Computed values

compound & symmetry & functional & remark & result \\
\hline
La₃YI₂O₁₂Cl₂ & P1, no. 1 & r2SCAN meta-GGA & - & unit cell volume 317.8 Å³; number of formula units Z 1 \\
CaPtAu₂ & P4/mmm, no. 123 & DFT (PBEsol) & - & unit cell volume 70.78 Å³; number of atoms in the cell 4; volume per atom 17.70 Å³ \\
Ga₂AlSbTe₆ & Cm, no. 8 & r²SCAN+rVV10 & - & unit cell volume (20 atoms) 669.2 Å³ \\
Li₆Zr₄S₁₁ & C2/m, no. 12 & r2SCAN meta-GGA & - & unit cell volume (42 atoms) 787.5 Å³ \\
Ti₂CoIrSb₂ & Pm, no. 6 & r2SCAN meta-GGA & - & unit cell volume 433.0 Å³; number of formula units Z 4; volume per atom 18.04 Å³ \\
BiPS₄ & Ibca, no. 73 & r²SCAN+rVV10 & - & unit cell volume 2290 Å³; number of atoms in the cell 96; volume per atom 23.85 Å³ \\
Cu₂Fe₂Te₃S & C2, no. 5 & DFT (PBEsol) & not the ground state & unit cell volume (16 atoms) 338.1 Å³ \\
NaCuO₂ & P4/mmm, no. 123 & DFT (PBE) & - & unit cell volume (Z = 1) 47.60 Å³ \\